DFT results

FeIrCuGa [F-43m]
functional: r2SCAN
net moment: 0.79 μB per atom

Ba2Zn2Si [C2/m]
functional: r2SCAN
nearest neighbours (Zn–Si): 2.50 Å
nearest neighbours (Ba–Zn): 3.42 Å

Ti4PbSb [P-6m2]
functional: r2SCAN
energy of formation: -0.26 eV per atom

AgCu2Zn4 [I4/mmm]
functional: PET-OMAD-S (machine-learned potential)
volume: 13.7 Å³ per atom